{"compound": "SrCu2O2", "space_group": "I41/amd", "method": "r2SCAN", "m_h (∥ ab) [mₑ]": 1.4, "hole effective mass along the c axis [mₑ]": 5.2}
{"compound": "U₂YBa₃O₉", "space_group": "Cm", "method": "r²SCAN+U", "hole effective mass along b [mₑ]": 7.7}
{"compound": "PdSmKO₃", "space_group": "C2/m", "method": "r2SCAN", "hole effective mass along b [mₑ]": 0.91, "hole eff. mass (2° from c) [mₑ]": 30}
{"compound": "KHf₂As₃O₁₂", "space_group": "R-3c", "method": "r2SCAN", "m_h (∥ ab) [mₑ]": 1.9, "hole effective mass along the c axis [mₑ]": 6.7}
{"compound": "Y3AsO7", "space_group": "Cmcm", "method": "r2SCAN", "a-axis hole mass m_h,a [mₑ]": 0.84, "hole effective mass along the c axis [mₑ]": 2.5, "hole effective mass along b [mₑ]": 3.0}
{"compound": "C12H8Br2N2O2Os", "space_group": "Pc", "method": "r²SCAN+rVV10", "hole effective mass along the c axis [mₑ]": 1.8, "hole effective mass along b [mₑ]": 7.0}
{"compound": "Ba₃Te₂O₉", "space_group": "P6₃/mmc", "method": "r2SCAN", "m_h (∥ ab) [mₑ]": 3.0, "hole effective mass along the c axis [mₑ]": 2.9}
{"compound": "PaLa₂K₂S₆", "space_group": "C2/m", "method": "r²SCAN+rVV10", "hole effective mass at 5 degrees from the crystallographic a direction [mₑ]": 28, "hole effective mass along b [mₑ]": 45}
{"compound": "Pb₂CsIF₄", "space_group": "P4/mmm", "method": "r2SCAN", "m_h (∥ ab) [mₑ]": 0.61}
{"compound": "CrLa₃N₅", "space_group": "I4/mcm", "method": "r2SCAN", "m_h (∥ ab) [mₑ]": 0.68, "hole effective mass along the c axis [mₑ]": 4.0}
{"compound": "Li2Mo4O13", "space_group": "P-1", "method": "r2SCAN", "hole effective mass at 15 degrees from the crystallographic a direction [mₑ]": 3.1, "hole effective mass m_h* at 17° from the b* axis [mₑ]": 3.6}
{"compound": "C7H5NOS", "space_group": "P-1", "method": "r²SCAN+rVV10", "hole effective mass at 5° from the normal to the bc plane [mₑ]": 4.2, "[011] hole mass [mₑ]": 9.8, "m_h* at 24° from [01−1] [mₑ]": 23}
{"compound": "Sr₂P₂Se₆", "space_group": "P2₁/c", "method": "r²SCAN+rVV10", "hole eff. mass (8° from c) [mₑ]": 1.3, "hole effective mass at 8° from the normal to the bc plane [mₑ]": 1.8, "hole effective mass along b [mₑ]": 2.5}
{"compound": "Mn₂SCl₂", "space_group": "P-3m1", "method": "r²SCAN+rVV10", "m_h (∥ ab) [mₑ]": 1.2, "hole effective mass along the c axis [mₑ]": 31}
{"compound": "Pr₂O₂CN₂", "space_group": "P-3m1", "method": "r2SCAN", "m_h (∥ ab) [mₑ]": 3.6, "hole effective mass along the c axis [mₑ]": 2.3}
{"compound": "VLi₃Se₂S₂", "space_group": "Cmm2", "method": "r²SCAN+rVV10", "hole effective mass along the c axis [mₑ]": 1.7, "hole effective mass along b [mₑ]": 2.2, "a-axis hole mass m_h,a [mₑ]": 2.3}
{"compound": "MgSc2Se4", "space_group": "I-42d", "method": "r2SCAN", "m_h (∥ ab) [mₑ]": 0.74, "hole effective mass along the c axis [mₑ]": 0.33}
{"compound": "SrAgScSe3", "space_group": "C2/m", "method": "r2SCAN", "hole effective mass along b [mₑ]": 0.22, "hole eff. mass (5° from c) [mₑ]": 0.80, "hole effective mass at 5° from the normal to the bc plane [mₑ]": 4.3}
{"compound": "Pu₂YLi₃S₆", "space_group": "C2/m", "method": "r2SCAN", "hole effective mass along b [mₑ]": 46}
{"compound": "Sn₃GeS₆", "space_group": "P2₁/m", "method": "r²SCAN+rVV10", "hole effective mass along b [mₑ]": 1.6, "hole effective mass at 12 degrees from the crystallographic a direction [mₑ]": 1.9, "m_h* (12° from c*) [mₑ]": 6.1}
{"compound": "Ga₆Ba₂O₁₁", "space_group": "Pnnm", "method": "r2SCAN", "a-axis hole mass m_h,a [mₑ]": 5.2, "hole effective mass along the c axis [mₑ]": 21}
{"compound": "Ba₃GeS₅", "space_group": "I4/mcm", "method": "r²SCAN+rVV10", "m_h (∥ ab) [mₑ]": 1.1, "hole effective mass along the c axis [mₑ]": 0.51}
{"compound": "PtTl₃Rb₃O₈", "space_group": "R-3m", "method": "r2SCAN", "m_h (∥ ab) [mₑ]": 1.5, "hole effective mass along the c axis [mₑ]": 5.9}
{"compound": "OsRb₂F₆", "space_group": "P-3m1", "method": "r2SCAN", "m_h (∥ ab) [mₑ]": 12}
{"compound": "Ag₃RbSeS", "space_group": "C2/m", "method": "r2SCAN", "hole effective mass along b [mₑ]": 0.23, "hole effective mass at 9° from the normal to the bc plane [mₑ]": 3.7, "hole eff. mass (9° from c) [mₑ]": 8.9}
{"compound": "TlRbSiTe₂S", "space_group": "C2/m", "method": "r²SCAN+rVV10", "hole effective mass along b [mₑ]": 0.24, "hole effective mass at 4 degrees from the crystallographic a direction [mₑ]": 4.7, "m_h* (4° from c*) [mₑ]": 20}
{"compound": "Mo₆Th₂SrK₂O₂₄", "space_group": "P-1", "method": "r2SCAN", "hole effective mass m_h* at 5° from [010] [mₑ]": 25}
{"compound": "BaBeNpN3", "space_group": "P-1", "method": "r2SCAN", "hole effective mass at 3° from the normal to the bc plane [mₑ]": 4.4, "hole eff. mass (3° from c) [mₑ]": 9.5, "hole effective mass m_h* at 5° from the b* axis [mₑ]": 45}
{"compound": "NaMgAlS₃O₁₂", "space_group": "R3c", "method": "r2SCAN", "m_h (∥ ab) [mₑ]": 1.9, "hole effective mass along the c axis [mₑ]": 7.5}
{"compound": "LiK₃Si₄", "space_group": "Pnma", "method": "r2SCAN", "hole effective mass along b [mₑ]": 0.92, "hole effective mass along the c axis [mₑ]": 5.5, "a-axis hole mass m_h,a [mₑ]": 8.0}
{"compound": "RbNaCa2Nb4O13", "space_group": "P4/mmm", "method": "r2SCAN", "m_h (∥ ab) [mₑ]": 2.4}
{"compound": "GaPdAgO₄", "space_group": "Imma", "method": "r2SCAN", "hole effective mass along b [mₑ]": 1.9, "a-axis hole mass m_h,a [mₑ]": 2.8, "hole effective mass along the c axis [mₑ]": 3.3}